DFT results

With GGA-PBEsol, we obtain for BeCu2SnS4 (space group C2) (remark: doubtful: it relaxed to a cell whose proportions differ from the given one's by over 8%) a unit cell volume (Z = 2) of 289.3 Å³.